crystal & space group & method & onset of direct absorption at 10 per μm [eV] & efficiency of an ideal solar cell 0.5 μm thick by direct absorption [%] \\
\hline
triclinic Ba2Te3 & P-1, No. 2 & r2SCAN+rVV10 shifted to the HSE06 gap & 1.98 & 24.5 \\